Simulation summary

Formula & Symmetry & Functional & Result \\
\hline
Cs2HfO3 & Cmcm & r2SCAN meta-GGA & ρ 6.33 g cm⁻³; energy above the convex hull of competing phases -77 meV per atom; energy of cohesion 5.40 eV per atom \\
Na$_{3}$LiPd$_{2}$H$_{9}$ & #164 & r2SCAN meta-GGA & formation enthalpy -0.25 eV per atom \\